| Compound | Space group | System | Functional | Remark | Unpaired electron number in the q = +1 state | Unpaired electron number in the q = 0 state |
|---|---|---|---|---|---|---|
| ErMoO₄Cl | C2/m | Cl-on-O antisite defect, crystallographic position 8j, x/a = 0.2, y/b = 0.31, z/c = 0.15 | r2SCAN with HSE06 band edges | further charges may be stable | 0.00 | 1 |